Computed values

Cs4RhO4 in C2/m, no. 12 / MACE-MPA-0 (machine-learned potential) / bulk modulus B 18 GPa
Ba2Ag2SbAs in P-6m2, no. 187 / r2SCAN+rVV10 / bulk modulus B 49 GPa
CaNi2Si in R-3m, no. 166 / DFT (r2SCAN) / bulk modulus B 91 GPa
TiTaInC in P-6m2, no. 187 / DFT (r2SCAN) / bulk modulus B 166 GPa
Hg3Ta2(SO4)F10 in Fdd2, no. 43 / r2SCAN+rVV10 / bulk modulus B 30 GPa
ZrNb2Mo2 in Cmcm, no. 63 / DFT (r2SCAN) / bulk modulus B 173 GPa
ScZn2Si in P4/mmm / DFT (r2SCAN) / bulk modulus B 97 GPa
Rb2ZrF4Cl2 in C2/m, no. 12 / SevenNet-0 (machine-learned potential) / bulk modulus B 14 GPa